First-principles data

Compound  Space group  Method  Result
BaBiSbB2O7  R3  DFT (r2SCAN)  unit cell volume (hexagonal axes, 36 atoms) 510.5 Å³; volume per atom 14.18 Å³
ordered GaP0.375As0.625  #3  CHGNet 0.3.0 (machine-learned potential)  unit cell volume 360.1 Å³; number of atoms in the cell 16; volume per atom 22.51 Å³